Calculated properties

YNiSi₃ (space group No. 65) was studied in PBE, where its unit cell volume equals 328.6 Å³ and its number of atoms in the cell equals 20. Within PET-OMat-S+D3(BJ) (machine-learned potential), HfSn₂S₆ (space group No. 12) is found to have a unit cell volume (18 atoms) of 402.7 Å³. W₃Te₄ (space group No. 148) was studied in r2SCAN, where its unit cell volume (hexagonal axes, Z = 6) equals 1115 Å³ and its volume per atom equals 26.56 Å³. Within r2SCAN, UOCl₄ (space group No. 87) is found to have a unit cell volume (Z = 2) of 345.5 Å³. Within HSE12s, Cu₂TlAlS₄ (space group No. 121) is found to have a unit cell volume of 327.1 Å³ and a number of formula units Z of 2. Within r2SCAN, GaGeO₃ (space group No. 162) is found to have a unit cell volume of 124.3 Å³ and a number of atoms in the cell of 10. Ti₄WC₂N₃ (space group No. 160) was studied in PBEsol, where its unit cell volume (hexagonal axes) equals 289.5 Å³, its number of formula units Z equals 3 and its volume per atom equals 9.649 Å³. RhInSb (space group No. 216) was studied in r2SCAN, where its unit cell volume equals 256.0 Å³, its number of formula units Z equals 4 and its volume per atom equals 21.33 Å³. Within r2SCAN, Ho₅Tm₃Ir₂Ga₂ (space group No. 216) is found to have a unit cell volume of 2331 Å³ and a number of formula units Z of 8. Within PET-OMAD-S (machine-learned potential), 3C-SiC (space group F-43m) is found to have a unit cell volume (Z = 4) of 82.75 Å³ and a volume per atom of 10.34 Å³. HfZrAs₂S₂ (space group No. 44) was studied in r2SCAN, where its unit cell volume (12 atoms) equals 229.6 Å³ and its volume per atom equals 19.13 Å³. Cu₂InAlSe₃S (space group No. 1) was studied in r2SCAN+rVV10, where its unit cell volume equals 175.0 Å³ and its number of formula units Z equals 1.